Calculations on Ti6C [P-31m] (on the lattice of Hf6C) with PBEsol+DMFT yield an electronic heat capacity coefficient γ of 22.785 mJ/(mol K²).